First-principles data

Fe2CoNi (Pmmm) | EAM (force field) | volume of the conventional unit cell (4 atoms) 45.48 Å³ | volume per atom 11.37 Å³
H2TeO3 (P1) | rev-vdW-DF2 | cell volume (Z = 2) 131.1 Å³ | volume per atom 10.92 Å³